{"formula": "Li₃Ni₃O₈Te", "sg": "R3̄m", "xc": "r2SCAN meta-GGA", "remark": "another spin order may be lower", "magnetic moment [μB per formula unit]": 5.00}
{"formula": "N₂SSr₂", "sg": "P4₂/mmc", "xc": "r2SCAN meta-GGA", "total magnetic moment per formula unit [μB]": 0.00}
{"formula": "H₆KMnNa", "sg": "F4̄3m", "xc": "HSE06 hybrid DFT", "remark": "another spin order may be lower", "magnetic moment per formula unit [μB]": 3.00}
{"formula": "As₃Sc₄Se", "sg": "Cmmm", "xc": "r2SCAN meta-GGA", "magnetic moment [μB per formula unit]": 0.00}
{"formula": "CsGdZnTe3", "sg": "Cmcm", "xc": "DFT (PBEsol)", "remark": "in its own antiferromagnetic order", "net magnetic moment [μB per formula unit]": 0.00}
{"formula": "C15 Co₂Zr", "xc": "r2SCAN meta-GGA", "magnetic moment per formula unit [μB]": 2.0}
{"formula": "MnPdSe₄Ti", "sg": "Cm", "xc": "r2SCAN meta-GGA", "total magnetic moment per formula unit [μB]": 3.69}
{"formula": "FO₄RuSr", "sg": "C2/m", "xc": "AM05", "remark": "other calculations of this phase find no net moment", "magnetic moment [μB per formula unit]": 1.04}
{"formula": "NiP", "sg": "Cmc21", "xc": "r2SCAN meta-GGA", "net magnetisation [μB per formula unit]": 0.00}
{"formula": "CuTcO4", "sg": "P-43m", "xc": "r2SCAN meta-GGA", "magnetic moment per formula unit [μB]": 0.00}
{"formula": "HfSe₄V", "sg": "P3̄m1", "xc": "rMS-RPBEl", "remark": "another spin order may be lower", "net moment per formula unit [μB]": 1.08}
{"formula": "LaNb3O6", "sg": "Immm", "xc": "r2SCAN+D4", "net moment per formula unit [μB]": 1.0}
{"formula": "SbFeO3", "sg": "R3m", "xc": "revTPSS", "remark": "not the ground state", "total spin moment [μB/formula unit]": 3.42}
{"formula": "CrN₂Ta", "sg": "P4/mmm", "xc": "r2SCAN meta-GGA", "remark": "another spin order may be lower", "net magnetic moment [μB/formula unit]": 2.97}
{"formula": "Bi₄Pd₃Rh₂", "sg": "Cmcm", "xc": "r2SCAN+rVV10", "total spin moment [μB/formula unit]": 0.00}
{"formula": "KNb₃O₈", "sg": "P2₁/c", "xc": "HSEsol", "total magnetic moment per formula unit [Bohr magnetons]": 0.00}
{"formula": "B₃N₃Sb", "sg": "P3̄", "xc": "r2SCAN+rVV10", "net magnetisation [μB per formula unit]": 0.00}
{"formula": "Co₂O₆Pa", "sg": "P3̄1m", "xc": "r2SCAN+U", "magnetic moment per formula unit [μB]": 0.00}
{"formula": "CoNi2Cu5", "sg": "R3m", "xc": "r2SCAN+rVV10", "remark": "another spin order may be lower", "total spin moment [μB/formula unit]": 2.87}
{"formula": "GeNiZr", "sg": "R3m", "xc": "DFT (PBE)", "magnetic moment [μB per formula unit]": 0.00}
{"formula": "Co₄PtTi", "sg": "F4̄3m", "xc": "vdW-DF-C09", "total magnetic moment per formula unit [Bohr magnetons]": 5.37}
{"formula": "Au₂Sn", "sg": "Pnma", "xc": "r2SCAN meta-GGA", "magnetic moment [μB/formula unit]": 0.00}
{"formula": "orthorhombic GdMnO₃", "xc": "r2SCAN+U", "total magnetic moment per formula unit [Bohr magnetons]": 3.0}
{"formula": "S₈Ti₃V", "sg": "Immm", "xc": "HSE06 hybrid DFT", "remark": "another spin order may be lower", "magnetic moment per formula unit [μB]": 1.00}